{"compound": "tetragonal Zr₃NbAl₁₂", "space_group": "P4mm", "method": "DFT (r2SCAN)", "average imaginary part of the interband relative permittivity (800–2500 nm)": 26}